Calculated properties

r2SCAN predicts that Hg2Zn2O2(SO4)2·H2O (Pbcm) has an electron band mass of 0.52 m_0.

mBEEF gives RbScCdF6 (P312, No. 149) an electron band mass of 0.71 m_0.

r2SCAN gives NaLiS (F-43m, No. 216) an electron band mass of 0.37 m_0.

r2SCAN+rVV10 predicts that hydrazine borane (BN2H7) has an electron band mass of 0.75 m_0.

mBEEF predicts that Mg2HgCdTe4 (P3m1) has an electron band mass of 0.09 m_0.

LDA predicts that RbAgC2 (P4_2/mmc, No. 131) has an electron band mass of 0.33 m_0.

r2SCAN predicts that Ag3PoF7 (Cm) has an electron band mass of 1.80 m_0.

r2SCAN+rVV10 predicts that NaTlO (Pmmn, No. 59) has an electron band mass of 0.64 m_0.

r2SCAN predicts that LiAlPb2O6 (R3, No. 146) has an electron band mass of 0.32 m_0.

PBEsol gives Li2SrGeS3Se (Cm, No. 8) (in the Li2BaGeS3Se lattice) an electron band mass of 0.44 m_0.

MS2 predicts that Al4Ga2AsP5 (P1) (remark: doubtful) has an electron band mass of 0.34 m_0.

r2SCAN gives SrTa2O3(PO4)2 (R-3m) an electron band mass of 0.91 m_0.

r2SCAN+D3(BJ) predicts that FeNb2S6 (Cm) (remark: doubtful) has an electron band mass of 0.52 m_0.

HSE06 with spin-orbit coupling where it matters gives Sr3In(BO3)3 (R-3, No. 148) (carriers: electrons) an electron band mass of 0.60 m_0.

r2SCAN+rVV10 predicts that AlSiTe3 (P-31m, No. 162) has an electron band mass of 0.42 m_0.

r2SCAN+rVV10 gives K5SbO4Br2 (Amm2, No. 38) an electron band mass of 0.58 m_0.

r2SCAN predicts that Be2Si2NAs3 (C2, No. 5) has an electron band mass of 0.29 m_0.

r2SCAN+rVV10 gives C17H13N3O2S (P-1, No. 2) an electron band mass of 5.10 m_0.

r2SCAN+rVV10 gives TlEuBr3 (Cmcm, No. 63) an electron band mass of 0.48 m_0.

PBEsol gives Pb3SnS2Te2 (Cm) an electron band mass of 0.13 m_0.

r2SCAN predicts that monoclinic LiYO2 (P21/c) has an electron band mass of 0.50 m_0.

r2SCAN+rVV10 gives C12H22CaO14 (C2) an electron band mass of 5.70 m_0.

r2SCAN+rVV10 gives HgSH (P21/c) an electron band mass of 0.51 m_0.

r2SCAN gives Ba2PdPuO6 (Fm-3m, No. 225) an electron band mass of 1.70 m_0.